compound  space group  theory  result
Lu2TaNbO8  P-1  r2SCAN meta-GGA  unit cell volume 285.1 Å³; number of atoms in the cell 24
Tl2SnS3  C2/m  r2SCAN meta-GGA  unit cell volume (Z = 4) 678.0 Å³; volume per atom 28.25 Å³
Li5Ni8Al5O18  Pm  r2SCAN+U  unit cell volume 317.9 Å³; number of atoms in the cell 36
Sr2Ni2Pd4Sn  C2  r2SCAN meta-GGA  unit cell volume 343.2 Å³; number of atoms in the cell 18; volume per atom 19.07 Å³
YIrCoSi2  I-4m2  AM05  unit cell volume 152.1 Å³; number of atoms in the cell 10; volume per atom 15.21 Å³
hafnium disilicide (HfSi2)  P6/mmm  GGA-PBEsol  unit cell volume 47.98 Å³; number of atoms in the cell 3
AgCuIn2S4  P1  GGA-PBEsol  unit cell volume 355.9 Å³; number of atoms in the cell 16
Pb3SSeTe  P3m1  DFT-LDA  unit cell volume (6 atoms) 168.2 Å³
KNa4CuO2Se  P4/mmm  r2SCAN meta-GGA  unit cell volume (Z = 1) 186.2 Å³
Pb2CdSnTe4  R3m  OFR2  unit cell volume (hexagonal axes, 24 atoms) 751.0 Å³
sodium (Na)  Im-3m  EAM (force field)  unit cell volume (2 atoms) 78.99 Å³
Zr2MnIn  Pmma  r2SCAN meta-GGA  unit cell volume 165.4 Å³; number of formula units Z 2